Within r2SCAN + SOC, BiGaCrO6 (P42nm) is found to have a Cr orbital moment for magnetization along the c axis of -0.023 μB and an orbital magnetic moment of chromium with spins along the a axis of -0.035 μB.